Computed values

| Compound | Symmetry | Method | Volume of the unit cell (8 atoms) [Å³] |
|---|---|---|---|
| NiCrP2 | P63/mmc, No. 194 | r²SCAN | 100.2 |